First-principles data

Cu1 Hf1 Zr1 (P4/nmm) / r2SCAN with the coupling to phonons / r2SCAN Sommerfeld coefficient: 4.58 mJ/(mol K²)
Ce1 Pt4 Rh1 Si1 (P4/mmm) / r2SCAN with the coupling to phonons / r2SCAN Sommerfeld coefficient: 4.73 mJ/(mol K²)
Al1 Au1 Sr1 (P213) / r2SCAN with the coupling to phonons / r2SCAN Sommerfeld coefficient: 1.85 mJ/(mol K²)
Be1 Sc2 Zn1 (Fm-3m) / r2SCAN with the coupling to phonons / r2SCAN Sommerfeld coefficient: 9.06 mJ/(mol K²)